Crystal, Functional, Minimum atom–atom distance between film and substrate [Å], Interface dipole barrier [eV]
film of TiN (100) (Fm-3m) on CaIn2P2 (0001) (P63/mmc), r2SCAN+rVV10, 2.36, -1.71
Pbcn FeAl3Si2(110) on Pnnm CaCl2(110), r2SCAN+rVV10, 2.32, 0.08